First-principles data

compound & symmetry & theory & density of states within about 0.2 eV of the Fermi energy [states/eV per atom] \\
\hline
TaMo$_{2}$TiSi$_{4}$ & Pmm2 & r²SCAN & 0.447 \\